Calculated properties

## YSb3S6 (P2_1/m)
r2SCAN results
unit cell volume (Z = 2): 506.6 Å³
volume per atom: 25.33 Å³

## NaNbO2 (P-6m2)
r2SCAN results
cell volume: 44.48 Å³
number of formula units Z: 1

## TiCo6Ge4Si2 (P-6m2)
PBEsol results
unit cell volume: 158.3 Å³
number of formula units Z: 1
volume per atom: 12.17 Å³

## LuPdGe (P-62m)
r2SCAN results
volume of the conventional unit cell (Z = 3): 164.8 Å³
volume per atom: 18.31 Å³